Calculated properties

formula, symmetry, method, result
tetragonal Ga1 Ru5 V4, "P4/mmm, #123", r2SCAN, small-sphere absorption in water over the 400–700 nm range 6.8 μm²/μm³; small-sphere absorption in water over the 700–1350 nm range 3.1 μm²/μm³
tetragonal Al9 Ru5 Y2, "I4/mmm, #139", r2SCAN, V_zz at the Y nucleus 12.9 ×10²¹ V/m²; quadrupole asymmetry parameter for yttrium 0.81